Simulation summary

TaNb$_{6}$Co$_{6}$ [R$\bar{3}$m, No. 166] / r2SCAN / volume 14 Å³ per atom
EuSe2 [I4/mcm] / AM05 / volume 25 Å³ per atom